Calculated properties

## U2PdGa3 (P6_3/mmc)
r²SCAN results
tensile strain at maximum stress: 12 %
c-axis ideal tensile strength σ_ideal: 11.89 GPa